Q: What does r²SCAN shifted to the HSE06 gap give for orthorhombic LiBH4?
A: The refractive index for 589 nm light polarised parallel to the a-axis is 1.56, the refractive index at 589 nm for light polarized along b is 1.58 and the index of refraction for c-polarized light (589 nm) is 1.56.